Calculated properties

Formula	Symmetry	Case	Functional	Remark	E_vac − E_CBM [eV]
VP₂O₇(010) surface	No. 43	outermost layer O, subsurface P, from the bulk band edges	r2SCAN+U	-	5.61
MnZnMgF₆(101̄0) surface	No. 163	outermost layer ZnF₂ (out of MgZnF₄), subsurface MgF₂ (out of MgZnF₄) and Mn₂F₄, from the bulk band edges	r2SCAN+U	-	2.35
GaIn₃O₆(101̄1) surface	No. 148	outermost layer half a layer of Ga, subsurface O, from the bulk band edges	r2SCAN	-	5.02
Bi₂Mn₂Ca(100) surface	No. 11	outermost layer Ca, subsurface 2 Bi, from the bulk band edges	r2SCAN	-	1.75
β-SeO2	Pmc21	(010) surface, ending in O over SeO, from the bulk band edges	HSE06	-	4.21
SnGaBaH(112̄0) surface	No. 156	6.8 Å thick	HSE06	doubtful: the cells may differ in a second way, such as a distortion that only some of them made, so their differences needn't come from the stated change	3.66
Na₃POS₃(010) surface	No. 36	outermost layer Na₂S, subsurface NaS₂, from the bulk band edges	r2SCAN	-	1.96
Ca₅GeSe₆(111) surface	No. 12	outermost layer Ca₂Se₂, subsurface CaGeSe₂, from the bulk band edges	HSE06	-	2.08
Na₂CN₂(010) surface	No. 12	4.9 Å thick	HSE06	-	1.28
GaMgAs(100) surface	No. 5	3.7 Å thick	LDA	-	4.24
K₂HgCl₄·H₂O(001) surface	No. 55	outermost layer K₂Cl₂, subsurface 2 H, from the bulk band edges	r2SCAN	-	2.76
Ga₄InP₄As(010) surface	No. 8	5.9 Å thick	HISS+SOC	-	4.70
fergusonite NbHoO₄(111̄) surface	-	outermost layer O, subsurface Ho, from the bulk band edges	r2SCAN	4f levels left out	1.82
CoKCs₂F₆(001) surface	No. 71	outermost layer half a layer of Cs, subsurface F, from the bulk band edges	r2SCAN+U	-	3.31
Sr2Ru3O10	P-1	(001) surface, ending in half a plane of O over half a plane of Ru, half a plane of O and Sr, from the bulk band edges	r2SCAN	-	4.99
Tl₂PbCuN₆O₁₂(010) surface	No. 69	outermost layer half a layer of Tl₂O₄, subsurface N, from the bulk band edges	HSE06	-	4.32